Simulation summary

| formula | space group | case | method | remark | result |
|---|---|---|---|---|---|
| BaMgTe2O7 | Ama2 | V_Te, Wyckoff site 4b, x = 0.25, y = 0.43, z = 0.26 | r²SCAN with HSE06 band edges | further charges may be stable | no-phonon line energy for electron trapping by the defect in charge state +1 2.15 eV; reorganization energy for electron capture by the q = +1 defect 0.93 eV; average phonon energy for electron capture in charge state +1 75 meV; classical nonradiative multiphonon (NMP) barrier for electron capture in charge state +1 0.40 eV; luminescence band maximum for radiative capture of an electron by the defect with charge +1 1.22 eV; free-to-bound emission linewidth at room temperature (electron capture in charge state +1) 0.66 eV |
| TiSnO4 | Cm | Nb_Ti, on the 2a site, fractional coordinates 0.34, 0, 0.82 | r²SCAN with HSE06 band edges | further charges may be stable | ZPL energy for hole capture by the 0 charge state 3.04 eV; relaxation energy for hole capture in charge state 0 0.75 eV; average vibrational quantum for hole capture by a center of charge 0 74 meV; Huang–Rhys factor (lower bound) for hole capture in the 0 charge state 10.1; ΔEb (classical, nonradiative hole capture, q = 0) 1.74 eV; free-to-bound emission peak (radiative hole capture, initial q = 0) 2.29 eV |
| AgBiP2S6 | P-1 | As_S, lattice site 2i, frac. coords [0.32, 0.3, 0.03] | r²SCAN+rVV10 with HSE06 band edges | - | no-phonon line energy for electron trapping by the defect in charge state +1 1.01 eV |
| Cs2LiScCl6 | R-3m | Sc_Li | r²SCAN+rVV10 with HSE06 band edges | further charges may be stable | ZPL energy for hole capture by the +1 charge state 3.32 eV; average vibrational quantum for hole capture by a center of charge +1 37 meV |
| Ag2Al2Te3S | C2 | F_S | r²SCAN+rVV10 with HSE06 band edges | - | ZPL energy for hole capture by the 0 charge state 1.51 eV; relaxation energy for hole capture in charge state 0 0.95 eV; free-to-bound emission peak (radiative hole capture, initial q = 0) 0.56 eV; free-to-bound emission linewidth at room temperature (hole capture in charge state 0) 0.53 eV |
| ordered MgTe0.25Se0.75 | R3m | Se_i | r²SCAN+rVV10 with HSE06 band edges | further charges may be stable | ZPL energy for hole capture by the -1 charge state 2.00 eV; relaxation energy for hole capture in charge state -1 1.29 eV; average vibrational quantum for hole capture by a center of charge -1 17 meV; Huang–Rhys factor (lower bound) for hole capture in the -1 charge state 75.1; ΔEb (classical, nonradiative hole capture, q = -1) 0.10 eV; free-to-bound emission peak (radiative hole capture, initial q = -1) 0.71 eV |
| Mg6TiO8 | Fm-3m | H_i | r²SCAN with HSE06 band edges | - | ZPL energy for hole capture by the 0 charge state 4.60 eV; relaxation energy for hole capture in charge state 0 0.91 eV; average vibrational quantum for hole capture by a center of charge 0 74 meV; Huang–Rhys factor (lower bound) for hole capture in the 0 charge state 12.3; ΔEb (classical, nonradiative hole capture, q = 0) 3.76 eV; free-to-bound emission peak (radiative hole capture, initial q = 0) 3.70 eV |
| Bi2Si3O9 | P63/m | V_Si | r²SCAN with HSE06 band edges | - | ZPL energy for hole capture by the -4 charge state 2.64 eV; relaxation energy for hole capture in charge state -4 0.95 eV; free-to-bound emission peak (radiative hole capture, initial q = -4) 1.69 eV; free-to-bound emission linewidth at room temperature (hole capture in charge state -4) 0.55 eV |
| KNa2BO3 | Pmmn | Pm_Na | r²SCAN with HSE06 band edges | further charges may be stable | ZPL energy for hole capture by the +1 charge state 3.48 eV; relaxation energy for hole capture in charge state +1 1.00 eV; average vibrational quantum for hole capture by a center of charge +1 59 meV; Huang–Rhys factor (lower bound) for hole capture in the +1 charge state 16.9; ΔEb (classical, nonradiative hole capture, q = +1) 1.52 eV; free-to-bound emission peak (radiative hole capture, initial q = +1) 2.47 eV |
| ZnInAlO4 | Cmcm | Mg_Al | r²SCAN with HSE06 band edges | further charges may be stable | no-phonon line energy for electron trapping by the defect in charge state 0 1.94 eV; reorganization energy for electron capture by the q = 0 defect 1.03 eV; average phonon energy for electron capture in charge state 0 51 meV; HR factor S, lower limit (e⁻ capture, charge state 0) 20.0; classical nonradiative multiphonon (NMP) barrier for electron capture in charge state 0 0.20 eV; luminescence band maximum for radiative capture of an electron by the defect with charge 0 0.92 eV |
| cubic GaAs | - | W_Ga | DD-RSH-CAM | - | ZPL energy for hole capture by the 0 charge state 1.02 eV; relaxation energy for hole capture in charge state 0 0.11 eV; free-to-bound emission peak (radiative hole capture, initial q = 0) 0.91 eV; free-to-bound emission linewidth at room temperature (hole capture in charge state 0) 0.18 eV |
| Ge3SeS2 | P21/m | vanadium substitutional on Ge, at (0.26, 0.25, 0.49) on a 2e lattice site | r²SCAN+rVV10 with HSE06 band edges | further charges may be stable | ZPL energy for hole capture by the -2 charge state 0.56 eV; relaxation energy for hole capture in charge state -2 0.11 eV; average vibrational quantum for hole capture by a center of charge -2 34 meV; ΔEb (classical, nonradiative hole capture, q = -2) 0.44 eV; free-to-bound emission peak (radiative hole capture, initial q = -2) 0.45 eV; free-to-bound emission linewidth at room temperature (hole capture in charge state -2) 0.19 eV |
| Zn5Se4S | R3m | V on Zn's site, site 3a at 0 0 0.2 | r²SCAN with HSE06 band edges | - | ZPL energy for hole capture by the 0 charge state 1.45 eV; relaxation energy for hole capture in charge state 0 0.42 eV; average vibrational quantum for hole capture by a center of charge 0 22 meV; Huang–Rhys factor (lower bound) for hole capture in the 0 charge state 18.8; ΔEb (classical, nonradiative hole capture, q = 0) 0.65 eV; free-to-bound emission peak (radiative hole capture, initial q = 0) 1.04 eV |
| monoclinic ZrO2 | P21/c | P_Zr | r²SCAN with HSE06 band edges | - | ZPL energy for hole capture by the -1 charge state 2.79 eV; average vibrational quantum for hole capture by a center of charge -1 74 meV |
| La2Ag2O2TeSe | P4mm | F_Se | r²SCAN with HSE06 band edges | - | no-phonon line energy for electron trapping by the defect in charge state 0 1.14 eV; reorganization energy for electron capture by the q = 0 defect 0.44 eV; average phonon energy for electron capture in charge state 0 16 meV; HR factor S, lower limit (e⁻ capture, charge state 0) 28.0; classical nonradiative multiphonon (NMP) barrier for electron capture in charge state 0 0.28 eV; luminescence band maximum for radiative capture of an electron by the defect with charge 0 0.70 eV |
| KY3F10 | Fm-3m | Y_i | r²SCAN with HSE06 band edges | - | ZPL energy for hole capture by the +2 charge state 6.47 eV; relaxation energy for hole capture in charge state +2 1.32 eV; average vibrational quantum for hole capture by a center of charge +2 46 meV; Huang–Rhys factor (lower bound) for hole capture in the +2 charge state 28.4; ΔEb (classical, nonradiative hole capture, q = +2) 5.06 eV; free-to-bound emission peak (radiative hole capture, initial q = +2) 5.16 eV |